DFT results

Co4Zn [I4/m] was studied in r²SCAN, where its volume of the conventional unit cell (Z = 2) equals 112.5 Å³.